Simulation summary

According to DFT-PBEsol, GeSi3O8 [Cmmm] has a unit-cell volume of 197.5 Å³ and a number of formula units Z of 2.